DFT results

Task: estimate the r2SCAN+rVV10 result for In₂Sn₂Bi [#164].
Answer: volume of the unit cell (5 atoms) 137.2 Å³

Task: estimate the DFT-r2SCAN result for CaCdSn [#189].
Answer: cell volume (9 atoms) 238.0 Å³

Q: What does WC give for HfSiGe₂ [#38]?
A: The unit-cell volume (Z = 4) is 345.1 Å³.

Q: What does DFT-r2SCAN give for L12 HfPt₃?
A: The conventional cell volume (Z = 1) is 64.33 Å³.

Task: estimate the r2SCAN+rVV10 result for BiMnRhSe4 [Pnma].
Answer: cell volume V (Z = 4) 614.3 Å³ and volume per atom 21.94 Å³

Q: What does DFT-PBEsol give for GeC [R-3m]?
A: The conventional cell volume (hexagonal axes, Z = 6) is 148.1 Å³.

Task: estimate the B3LYP result for HoIr [#221].
Answer: volume of the conventional unit cell (Z = 1) 40.44 Å³

Q: What does DFT-PBE give for PrCo10Ga3 [Fmm2]?
A: The conventional cell volume (112 atoms) is 1480 Å³.

Task: estimate the DFT-r2SCAN result for Ba₂Zn(PO₄)₂ [#14].
Answer: cell volume 396.2 Å³, number of atoms in the cell 26 and volume per atom 15.24 Å³

Q: What does DFT-r2SCAN give for Zr₅O₂ [#15]?
A: The volume of the unit cell (28 atoms) is 478.8 Å³ and the volume per atom is 17.10 Å³.

Q: What does DFT-PBEsol give for LuBSe₃ [#167]?
A: The unit cell volume (hexagonal axes, 30 atoms) is 710.1 Å³.

Task: estimate the DFT-PBEsol result for In₃AlP₄ [#25].
Answer: cell volume 192.1 Å³ and number of formula units Z 1

Q: What does EAM (force field) give for face-centered cubic palladium?
A: The volume of the conventional unit cell (4 atoms) is 58.88 Å³.

Q: What does r2SCAN+rVV10 give for YSi₃ [#166]?
A: The unit cell volume (hexagonal axes, Z = 6) is 477.6 Å³.

Q: What does DFT-r2SCAN give for K₃Nb₃V₂O₁₄ [#164]?
A: The conventional cell volume is 338.6 Å³ and the number of atoms in the cell is 22.

Task: estimate the r2SCAN+SOC result for Ga₃AlBi₃As [#6].
Answer: cell volume (Z = 1) 238.4 Å³ and volume per atom 29.80 Å³

Q: What does DFT-PBEsol give for TaNb2N3 [P4/mmm]?
A: The unit cell volume is 75.06 Å³ and the number of atoms in the cell is 6.

Q: What does DFT-r2SCAN give for NbMoPd [#129]?
A: The cell volume (Z = 2) is 97.15 Å³.

Q: What does DFT-PBE give for ScAuGe [P4/nmm]?
A: The volume of the unit cell is 132.7 Å³ and the number of formula units Z is 2.

Q: What does r2SCAN+rVV10 give for YBr3 [C2/m]?
A: The cell volume is 551.0 Å³ and the number of formula units Z is 4.

Task: estimate the DFT-r2SCAN result for Yb₄Sb₂O [#139].
Answer: volume of the conventional unit cell 345.0 Å³ and number of atoms in the cell 14

Q: What does r2SCAN+rVV10 give for La3Ga3Al [Imm2]?
A: The cell volume is 368.1 Å³ and the number of formula units Z is 2.

Task: estimate the SevenNet-0 (machine-learned potential) result for CrZrTaC₃ [#44].
Answer: volume of the unit cell 134.4 Å³ and number of atoms in the cell 12

Q: What does PET-OMat-S (machine-learned potential) give for RbLi₂BiBr₆ [#148]?
A: The cell volume (hexagonal axes) is 1091 Å³, the number of atoms in the cell is 30 and the volume per atom is 36.37 Å³.

Q: What does DFT-r2SCAN give for manganese(II,III) oxide [#141] (remark: not the ground state)?
A: The volume of the conventional unit cell is 316.4 Å³, the number of formula units Z is 4 and the volume per atom is 11.30 Å³.

Q: What does DFT (LDA) give for CsKNO₈I [#119]?
A: The conventional cell volume is 394.2 Å³ and the number of formula units Z is 2.

Task: estimate the DFT-r2SCAN result for TiMo₄ [#87].
Answer: cell volume V (10 atoms) 156.1 Å³

Q: What does DFT-r2SCAN give for Ca₂ScIrO₆ [#12]?
A: The unit cell volume (Z = 2) is 239.8 Å³ and the volume per atom is 11.99 Å³.

Task: estimate the r2SCAN+rVV10 result for NaPdBr₃ [#148].
Answer: unit-cell volume (hexagonal axes, Z = 6) 787.2 Å³

Task: estimate the HSEsol result for Ti₃Mo₂Al [#123].
Answer: cell volume (6 atoms) 93.41 Å³

Q: What does DFT-PBEsol give for Sn₂HfZrO₆ [#123]?
A: The cell volume (10 atoms) is 139.6 Å³.

Q: What does TM give for MgZn₂P₂ [#164] (remark: doubtful: the cell isn't fully relaxed)?
A: The volume of the unit cell is 83.82 Å³ and the number of atoms in the cell is 5.